Q: What does r2SCAN+rVV10 give for NaMg2Zr3 (space group #187)?
A: The cell volume per atom is 24.1 A^3/atom.

Task: estimate the r2SCAN+rVV10 with HSE06 band edges result for the In(101)/α-In2Se3 monolayer (tetrahedral In down) contact (remark: this method failed a lab check: a barrier's change between two contacts, against spectra).
Answer: n-type SBH 0.18 eV and p-type SBH 1.358 eV

Task: estimate the LDA result for ordered Cs2AuAs0.5P0.5 (space group #38) (uniaxial strain ε = -2.4% along [100]).
Answer: harmonic average of the effective mass of holes over crystal directions 0.751 m₀

Q: What does r2SCAN+U give for Na2NiSi4O10 (space group P-1)?
A: The N_v at room temperature is 7.9e+20 cm⁻³, the energy separation to the next valence band of the same spin is 0.03 eV and the energy spacing ΔE between the α- and β-spin valence-band tops is 0.28 eV.

Task: estimate the rVV10 result for Te2O3F2 (space group #2) ((001) plane strained biaxially by -1%).
Answer: cell volume per atom 14.3 A^3/atom

Task: estimate the r2SCAN+rVV10 result for Ba4SbAsO (space group #63).
Answer: pressure coefficient of the band gap dE_g/dP -41.4 meV/GPa, calculated volumetric deformation potential of the energy gap 1.67 eV, calculated change in the smallest direct energy gap per unit volumetric strain 1.67 eV and bulk modulus under hydrostatic loading 40.2 GPa

Task: estimate the r2SCAN result for ScCoSn (space group #62).
Answer: mean Bader atomic volume of scandium 11.9 Å3, mean Bader atomic volume of cobalt 17.2 Å3 and mean Bader atomic volume of tin 26.4 Å3

Task: estimate the HISS+SOC result for ramsdellite titanium dioxide (at the lattice parameters of ZrO2).
Answer: calculated energy band gap 5.04 eV
In the lab, unstrained TiO2 (phase not stated) shows a band gap of 3.0 eV (bulk).